{"formula": "magnesium telluride (MgTe)", "sg": "No. 136", "case": "[100] axis strained uniaxially by -0.5%", "xc": "HSE06 hybrid DFT", "lattice constant c [Å]": 4.628, "density [g/cm³]": 3.589, "mean distance to the nearest neighbour [Å]": 2.779, "shortest distance from Mg to its first shell of neighbours [Å]": 2.779, "longest distance from Mg to its first shell of neighbours [Å]": 2.814, "mean transverse strain [%]": 0.211, "experiment": "unstrained MgTe (wurtzite, P63mc): density 3.85 g/cm³"}
{"formula": "CrMn₂Ni intermetallic", "sg": "No. 123", "case": "[100] axis strained uniaxially by +0.75%", "xc": "r2SCAN meta-GGA", "remark": "doubtful", "lattice constant c [Å]": 5.809, "density [g/cm³]": 6.985, "mean distance to the nearest neighbour [Å]": 2.559, "shortest distance from Ni to its first shell of neighbours [Å]": 2.544, "longest distance from Ni to its first shell of neighbours [Å]": 3.022, "mean transverse strain [%]": -0.267}